First-principles data

Q: What does DFT-HSE06 give for NdZr3F15 (R3m, #160) (remark: 4f levels left out)?
A: The calculated least direct gap is 8.38 eV and the calculated band gap with spin-orbit coupling is 8.31 eV.

Q: What does DFT-HSE06 give for Rb3MnH5 (I4/mcm, #140)?
A: The calculated least direct gap is 3.84 eV.

Q: What does DFT-HSE06 give for Mn2Ti3Sb(PO4)6 (R3, #146)?
A: The calculated least direct gap is 1.93 eV and the calculated band gap with spin-orbit coupling is 1.91 eV.

Q: What does DFT-HSE06 give for Si8Sb6As8Te9 (P312, #149)?
A: The calculated least direct gap is 0.97 eV.

Q: What does DFT-HSE06 give for Mg2Ga2Se2S3 (P1, #1)?
A: The calculated least direct gap is 3.33 eV.

Q: What does DFT-HSE06 give for C10H9Cl2HgN3 (P-1, #2)?
A: The calculated least direct gap is 3.63 eV, the calculated band gap with spin-orbit coupling is 3.46 eV and the calculated least direct gap with spin-orbit coupling is 3.63 eV.

Q: What does r²SCAN+rVV10 give for CsKMoSe4 (P21/m)?
A: The calculated least direct gap is 1.38 eV.

Q: What does DFT-HSE06 give for RbKSiOSeS (P-1, #2)?
A: The calculated least direct gap is 4.30 eV and the calculated band gap with spin-orbit coupling is 4.06 eV.

Task: estimate the DFT-HSE06 result for C10H16N4O8P2 (P-1, #2).
Answer: calculated least direct gap 2.94 eV and calculated band gap with spin-orbit coupling 2.89 eV

Q: What does DFT-HSE06 give for Cs2BeO2 (C2/m, #12)?
A: The calculated least direct gap is 3.92 eV and the calculated band gap with spin-orbit coupling is 3.83 eV.

Task: estimate the DFT-HSE06 result for ditellurium pentoxide (P2_12_12, #18).
Answer: calculated least direct gap 3.31 eV, density 5.45 g/cm³ and energy above competing phases -9 meV/atom
Experiment gives Te2O5 (P21) a density of 5.69 g/cm³.

Task: estimate the DFT-r2SCAN result for RbNd2CuS4 (Cmcm, #63) (remark: 4f levels left out).
Answer: calculated least direct gap 1.18 eV

Task: estimate the DFT-HSE06 result for SrMnSeO6 (P312, #149).
Answer: calculated least direct gap 4.11 eV

Task: estimate the DFT-HSE06 result for CdIn2SiP4 (I-4, #82).
Answer: calculated least direct gap 1.70 eV, calculated band gap with spin-orbit coupling 1.67 eV, density 4.39 g/cm³ and energy above competing phases 25 meV/atom

Task: estimate the DFT-HSE06 result for kyanite-type Al2GeO5.
Answer: calculated least direct gap 6.16 eV, calculated band gap with spin-orbit coupling 6.08 eV, density 4.43 g/cm³ and energy above competing phases -17 meV/atom

Task: estimate the DFT-HSE06 result for HgAl2S4 (I-4, #82).
Answer: calculated least direct gap 3.23 eV, calculated band gap with spin-orbit coupling 3.13 eV and calculated least direct gap with spin-orbit coupling 3.21 eV

Q: What does DFT-HSE06 give for Rb2KMoO4 (C2, #5)?
A: The calculated least direct gap is 2.06 eV.

Task: estimate the HSE06+D3 result for Cu2HgSiTe3S (Cm, #8).
Answer: calculated least direct gap 1.04 eV, calculated band gap with spin-orbit coupling 0.79 eV, density 6.53 g/cm³ and energy above competing phases 37 meV/atom

Q: What does r²SCAN+rVV10 give for Fr2NpS4 (I4/mmm, #139)?
A: The calculated least direct gap is 0.53 eV and the calculated band gap with spin-orbit coupling is 0.19 eV.

Q: What does r²SCAN+rVV10 give for InZrSbO6 (P-1, #2)?
A: The calculated least direct gap is 2.97 eV.

Q: What does DFT-HSE06 give for YGaI4 (C2/m, #12)?
A: The calculated least direct gap is 1.84 eV, the calculated band gap with spin-orbit coupling is 1.75 eV and the calculated least direct gap with spin-orbit coupling is 1.77 eV.

Q: What does DFT-HSE06 give for K2BeH4 (Pnma, #62)?
A: The calculated least direct gap is 5.97 eV and the calculated band gap with spin-orbit coupling is 5.93 eV.

Task: estimate the DFT-HSE06 result for HfSe3 (Cmcm).
Answer: calculated least direct gap 1.22 eV, calculated band gap with spin-orbit coupling 0.73 eV and calculated least direct gap with spin-orbit coupling 1.15 eV
When HfSe3 (ZrSe3 type, P21/m) is measured, the optical gap is 1.02 eV (diffuse reflectance spectroscopy).

Q: What does DFT-HSE06 give for Mg2AsPO7 (Cm)?
A: The calculated least direct gap is 6.43 eV and the calculated band gap with spin-orbit coupling is 6.23 eV.